{"compound": "orthorhombic La2Sc2HfZrPt4", "space_group": "C222", "method": "vdW-DF-cx", "unit-cell volume [Å³]": 449.5, "number of formula units Z": 2}
{"compound": "NaCl-type BaSe", "method": "LAK", "unit-cell volume (8 atoms) [Å³]": 302.6}
{"compound": "lithium niobate-type TiFeO3", "method": "DFT-PBEsol", "unit-cell volume (hexagonal axes) [Å³]": 303.2, "number of atoms in the cell": 30}
{"compound": "A-type Lu2O3", "space_group": "P-3m1", "method": "DFT-HSE06", "unit-cell volume (Z = 1) [Å³]": 63.95}
{"compound": "tetragonal LiTaPt2", "space_group": "P4/mmm", "method": "TM", "unit-cell volume [Å³]": 56.77, "number of formula units Z": 1, "volume per atom [Å³]": 14.19}
{"compound": "orthorhombic Na2SrCdAs2", "space_group": "Pmc21", "method": "DFT-r2SCAN", "unit-cell volume (12 atoms) [Å³]": 300.4, "volume per atom [Å³]": 25.03}
{"compound": "triclinic La2CrO2Br4", "space_group": "P-1", "method": "r²SCAN+U", "unit-cell volume [Å³]": 442.3, "number of atoms in the cell": 18}
{"compound": "orthorhombic Ag2CoF4", "space_group": "Pbam", "method": "PBE+U", "unit-cell volume [Å³]": 201.3, "number of atoms in the cell": 14}
{"compound": "monoclinic In2B3", "space_group": "C2/m", "method": "DFT-r2SCAN", "unit-cell volume [Å³]": 2546, "number of atoms in the cell": 160}
{"compound": "trigonal CrI3", "space_group": "P3112", "method": "PBE+D3(BJ)", "unit-cell volume (Z = 6) [Å³]": 790.1, "volume per atom [Å³]": 32.92}
{"compound": "tetragonal Ag2S", "space_group": "P4212", "method": "r²SCAN+D4", "unit-cell volume [Å³]": 125.7, "number of atoms in the cell": 6}
{"compound": "orthorhombic InGaSe2", "space_group": "I222", "method": "SevenNet-l3i5 (machine-learned potential)", "unit-cell volume (16 atoms) [Å³]": 426.8, "volume per atom [Å³]": 26.68}
{"compound": "rhombohedral SnCN2", "space_group": "R-3m", "method": "DFT (LDA)", "unit-cell volume (hexagonal axes) [Å³]": 184.2, "number of atoms in the cell": 12}
{"compound": "orthorhombic Sc(CN2)F", "space_group": "Pmmm", "method": "DFT-HSE06", "unit-cell volume [Å³]": 71.50, "number of atoms in the cell": 5}
{"compound": "tetragonal VP", "space_group": "I41md", "method": "PET-MAD-S 1.6 (machine-learned potential)", "unit-cell volume [Å³]": 106.0, "number of atoms in the cell": 8}
{"compound": "HfZr3O8", "space_group": "I-42m", "method": "PET-OMat-S (machine-learned potential)", "unit-cell volume (24 atoms) [Å³]": 275.5, "volume per atom [Å³]": 11.48}
{"compound": "tetragonal NaAl12", "space_group": "I4/mmm", "method": "DFT-r2SCAN", "unit-cell volume [Å³]": 457.1, "number of formula units Z": 2, "volume per atom [Å³]": 17.58}
{"compound": "trigonal Zr4V2C3", "space_group": "P31m", "method": "SevenNet-l3i5 (machine-learned potential)", "unit-cell volume (Z = 1) [Å³]": 138.1}
{"compound": "orthorhombic La2AlSi", "space_group": "Amm2", "method": "DFT-PBEsol", "unit-cell volume [Å³]": 210.7, "number of atoms in the cell": 8}
{"compound": "rhombohedral La3Se4", "space_group": "R-3m", "method": "r²SCAN+rVV10", "unit-cell volume (hexagonal axes, 21 atoms) [Å³]": 660.6}
{"compound": "tetragonal In3GaAl2As6", "space_group": "P-4m2", "method": "DFT-PBEsol", "unit-cell volume (Z = 1) [Å³]": 304.6}
{"compound": "tetragonal ZrAuGe2", "space_group": "P4/nmm", "method": "DFT-r2SCAN", "unit-cell volume (8 atoms) [Å³]": 145.1}
{"compound": "tetragonal TiW", "space_group": "P4/mmm", "method": "MACE-MPA-0 (machine-learned potential)", "unit-cell volume (Z = 1) [Å³]": 31.76}
{"compound": "orthorhombic CaPtGe", "space_group": "Pnma", "method": "DFT-PBE", "unit-cell volume (12 atoms) [Å³]": 240.8}